First-principles data

BEEF-vdW predicts that VNbHfN3 (space group P312) (remark: another spin order may be lower) has a net moment of 0.93 μB/formula unit.